## CdSO₄·H₂O (P2₁/c), Cdᵢ
r2SCAN with HSE06 band edges results
E(+2/0) - E_VBM: 4.04 eV
E_CBM - E(+2/0): 1.58 eV
E(0/−1) - E_VBM: 4.67 eV
E_CBM - E(0/−1): 0.96 eV
E(−1/−2) - E_VBM: 4.90 eV
E_CBM - E(−1/−2): 0.72 eV

## beta-RuP₄ (P1̄), V_P, Wyckoff position 2i (0.27, 0.43, 0.45)
HSE06 results
remark: further charges may be stable
E(−2/−3) - E_VBM: 1.76 eV
E_CBM - E(−2/−3): 0.16 eV

## C₁₀Cl₈ (P2₁/c), Hᵢ
HSE06 results
E(+1/0) - E_VBM: 0.19 eV
E_CBM - E(+1/0): 2.73 eV
E(0/−1) - E_VBM: 1.67 eV
E_CBM - E(0/−1): 1.25 eV

## BaSbO(BO₃) (Pnma), N_O, crystallographic site 8d, x/a = 0.21, y/b = 0.51, z/c = 0.39
DD-RSH-CAM results
E(+1/0) - E_VBM: 1.90 eV
E_CBM - E(+1/0): 4.19 eV
E(0/−1) - E_VBM: 2.33 eV
E_CBM - E(0/−1): 3.76 eV

## 4H-SiC (P63mc), B on Si's site next to Ga on Si's site
HSE06 results
E(0/−1) - E_VBM: 0.45 eV
E_CBM - E(0/−1): 2.69 eV
E(−1/−2) - E_VBM: 0.98 eV
E_CBM - E(−1/−2): 2.16 eV

## mercury cadmium sulfide HgCdS₂ (Pmn2₁), Li_Hg
r2SCAN+rVV10 with HSE06 band edges results
E(+1/−1) - E_VBM: 0.21 eV
E_CBM - E(+1/−1): 1.03 eV

## Li₄InAsO₆ (C2), F_O, direct coordinates 0.22 0.01 0.73, Wyckoff symbol 4c
r2SCAN with HSE06 band edges results
E(+1/−1) - E_VBM: 3.58 eV
E_CBM - E(+1/−1): 1.31 eV

## Sr2YTaO6 (P21/c), O vacancy, site 4e at 0.18 0.02 0.27
HSE06 results
remark: further charges may be stable
E(+2/+1) - E_VBM: 3.54 eV
E_CBM - E(+2/+1): 1.93 eV
E(+1/0) - E_VBM: 4.42 eV
E_CBM - E(+1/0): 1.05 eV

## HfSiO4 (I41/amd), Al on Si's site next to P on Si's site
r2SCAN results
E(+1/0) - E_VBM: -0.10 eV

## amorphous SiN₁.₃₃₃, Tl_Si, mean of the individual site values
HSE06 results
remark: this method failed its lab check in oxides; a learned potential made the glass; the carrier often lies away from the defect
E(0/−1) - E_VBM: 0.71 eV
E_CBM - E(0/−1): 3.50 eV

## magnesium zinc selenide MgZn₃Se₄ (P4̄3m), Sm_Zn
r2SCAN with HSE06 band edges results
remark: 4f levels left out
E(+1/0) - E_VBM: 2.61 eV
E_CBM - E(+1/0): 0.03 eV

## strontium gallium arsenide SrGa₂As₂ (P2/m), S_As, Wyckoff position 2n (0.24, 0.5, 0.02)
r2SCAN with HSE06 band edges results
remark: further charges may be stable
E(+1/−1) - E_VBM: 0.75 eV
E_CBM - E(+1/−1): 0.07 eV

## magnesium oxide MgO (Fm3̄m), B_Mg-N_O pair
PBE0 results
remark: B_Mg–N_O(+4) has rearranged away from the named sites; B_Mg–N_O(+4) may not be converged
E(+4/0) - E_VBM: 1.73 eV

## MgSi2B12 (Pnma), Si vacancy, site 4c at 0.08 0.25 0.87
DD-RSH-CAM results
E(+2/0) - E_VBM: 0.62 eV
E_CBM - E(+2/0): 2.12 eV
E(0/−1) - E_VBM: 1.22 eV
E_CBM - E(0/−1): 1.53 eV
E(−1/−2) - E_VBM: 1.83 eV
E_CBM - E(−1/−2): 0.91 eV

## indium aluminum nitride InAlN₂ (I4̄2d), Mg_Al
r2SCAN with HSE06 band edges results
E(0/−1) - E_VBM: 0.67 eV
E_CBM - E(0/−1): 1.86 eV

## ZnAlSbTe (R3m), Si_Al
HSE06 results
remark: further charges may be stable
E(+1/−1) - E_VBM: 1.67 eV
E_CBM - E(+1/−1): 0.38 eV

## barium zinc platinum oxide Ba₃ZnPtO₆ (R3̄c), V_Zn
HSE06 results
remark: further charges may be stable
E(0/−1) - E_VBM: 0.66 eV
E_CBM - E(0/−1): 3.65 eV
E(−1/−2) - E_VBM: 1.08 eV
E_CBM - E(−1/−2): 3.23 eV

## CuTiPSe₅ (P1̄), Cuᵢ
DD-RSH-CAM results
E(+1/0) - E_VBM: 0.48 eV
E_CBM - E(+1/0): 0.67 eV

## yttrium scandium oxide YSc₃O₆ (P2₁/m), Zr_Y
r2SCAN with HSE06 band edges results
remark: further charges may be stable
E(+1/0) - E_VBM: 3.72 eV
E_CBM - E(+1/0): 0.55 eV

## RuAsTe (P2₁/c), N_Te
HSE06 results
E(+3/+2) - E_VBM: 0.57 eV
E_CBM - E(+3/+2): 1.07 eV
E(+2/+1) - E_VBM: 0.67 eV
E_CBM - E(+2/+1): 0.97 eV
E(+1/−1) - E_VBM: 0.89 eV
E_CBM - E(+1/−1): 0.75 eV

## K2AgSb3O9 (Pn-3), Cr on Sb's site
HSE06 results
E(0/−1) - E_VBM: 0.91 eV
E_CBM - E(0/−1): 2.00 eV
E(−1/−2) - E_VBM: 2.25 eV
E_CBM - E(−1/−2): 0.67 eV

## Ca3Ga2N4 (C2/c), Ga on Ca's site, site 4e at 0 0.1 0.25
r2SCAN with HSE06 band edges results
E(+1/0) - E_VBM: 2.07 eV
E_CBM - E(+1/0): 1.11 eV
E(0/−1) - E_VBM: 2.15 eV
E_CBM - E(0/−1): 1.03 eV

## ZnSiAsP (I2₁2₁2₁), V_P
DD-RSH-CAM results
E(+1/0) - E_VBM: 0.72 eV
E_CBM - E(+1/0): 1.13 eV
E(0/−1) - E_VBM: 0.92 eV
E_CBM - E(0/−1): 0.94 eV

## bismuth scandium oxide Bi₃ScO₆ (R3̄), Pb_Bi
HSE06 results
E(+1/−1) - E_VBM: 1.00 eV
E_CBM - E(+1/−1): 2.46 eV

## m-HfO₂, N_O-Nb_Hf pair
HSE06 results
E(+3/0) - E_VBM: 1.34 eV
E_CBM - E(+3/0): 4.34 eV
E(0/−1) - E_VBM: 4.32 eV
E_CBM - E(0/−1): 1.37 eV
E(−1/−2) - E_VBM: 4.89 eV
E_CBM - E(−1/−2): 0.80 eV

## Cu₂ZnSiTeS₃ (Cm), Al_Si
r2SCAN with HSE06 band edges results
E(0/−1) - E_VBM: 0.20 eV
E_CBM - E(0/−1): 1.64 eV

## Mg4SnSe6 (Cc), Sn on Mg's site, site 4a at 0.13 0.1 0.79
r2SCAN+rVV10 with HSE06 band edges results
remark: further charges may be stable
E(+2/+1) - E_VBM: 0.77 eV
E_CBM - E(+2/+1): 1.92 eV
E(+1/0) - E_VBM: 1.05 eV
E_CBM - E(+1/0): 1.63 eV

## yttrium hafnium oxide Y₄Hf₃O₁₂ (P1̄), Mg_Y, Wyckoff position 2i (0.11, 0.13, 0.4)
r2SCAN with HSE06 band edges results
E(0/−1) - E_VBM: 1.31 eV
E_CBM - E(0/−1): 4.81 eV

## nickel scandium oxide Ni₂Sc₂O₇ (Fd3̄m), Mg_Sc
r2SCAN with HSE06 band edges results
remark: further charges may be stable
E(0/−1) - E_VBM: 0.77 eV
E_CBM - E(0/−1): 1.24 eV

## α-Al₂O₃, La_Al-V_O pair
r2SCAN results
remark: a lower state of La_Al–v_O(+3) may be missing
E(+3/+2) - E_VBM: -0.43 eV

## wurtzite BeO (P63mc), interstitial H
HSE06 results
E(+1/−1) - E_VBM: 5.51 eV
E_CBM - E(+1/−1): 4.07 eV

## AgGaS2 (Pna21), F on S's site, site 4a at 0.1 0.14 0.61
HSE06 results
E(+1/−1) - E_VBM: 1.99 eV
E_CBM - E(+1/−1): 0.39 eV